First-principles data

formula  space group  case  functional  result
Ba2MgO3  P-3m1  -  SG4  minimum optical phonon frequency ω_min at the Γ point (imaginary modes negative) 43.18 cm-1; mean high-frequency relative permittivity 4.480; n_∞ (orientational average) 2.117; signed birefringence (n_ε − n_ω) -0.005
ordered GaAs0.25Sb0.75  R3m  -  PBEsol  minimum optical phonon frequency ω_min at the Γ point (imaginary modes negative) 37.21 cm-1
SrAu4P2  R-3m  -  r2SCAN  minimum optical phonon frequency ω_min at the Γ point (imaginary modes negative) -91.89 cm-1
Mg2Hg5S7  R3m  -  HSE06  minimum optical phonon frequency ω_min at the Γ point (imaginary modes negative) 17.74 cm-1
BeCdO2  P-4m2  -  PBEsol  minimum optical phonon frequency ω_min at the Γ point (imaginary modes negative) 161.4 cm-1
SnCdSeTe  Pmn21  -  r²SCAN+rVV10  minimum optical phonon frequency ω_min at the Γ point (imaginary modes negative) 30.38 cm-1
GaAl3N3As  Cm  at 8 GPa  r2SCAN  minimum optical phonon frequency ω_min at the Γ point (imaginary modes negative) 107.0 cm-1
YScIn2N4  P4/mmm  biaxial ε_∥ = +1.2%, (001) plane  PET-OMAD-S (machine-learned potential)  minimum optical phonon frequency ω_min at the Γ point (imaginary modes negative) -130.1 cm-1
GeO2 (germanium oxide)  Ibam  at a pressure of 6 GPa  r²SCAN+D3(BJ)  minimum optical phonon frequency ω_min at the Γ point (imaginary modes negative) 151.0 cm-1
BaGeAs2O8  C2/m  biaxial ε_∥ = +1%, (001) plane  SevenNet-l3i5+D3(BJ) (machine-learned potential)  minimum optical phonon frequency ω_min at the Γ point (imaginary modes negative) 56.67 cm-1
NbW3  P4/mmm  -  PBEsol  minimum optical phonon frequency ω_min at the Γ point (imaginary modes negative) 150.4 cm-1
AgPbTeF  P4/nmm  -  r2SCAN  minimum optical phonon frequency ω_min at the Γ point (imaginary modes negative) 26.78 cm-1; mean high-frequency relative permittivity 9.932; n_∞ (orientational average) 3.151